DFT results

[DFT (r2SCAN)] SrScGa4 (P6/mmm): bulk modulus B0 = 63 GPa
[SevenNet-l3i5 (machine-learned potential)] orthorhombic CrPRu (Pnma, #62), +2.4% biaxial strain parallel to (001): strain energy per atom = 8.464 meV per atom, mean biaxial stress (tension positive) = 4.295 GPa
[DFT (PBEsol)] rhombohedral C2NbSi (R3m, #160): density of states within about 0.2 eV of the Fermi energy = 0.468 states/eV per atom, average Fermi velocity = 3.318 10⁵ m/s, Voigt–Reuss–Hill shear modulus = 78.80 GPa, isotropic Young's modulus in the Voigt–Reuss–Hill (VRH) scheme = 209.1 GPa, C11 = 372.4 GPa, C12 = 116.6 GPa
[DFT (r2SCAN)] monoclinic Cs2O19Si8Zn2 (C2, #5): energy separation between the two highest valence bands = 0.00 eV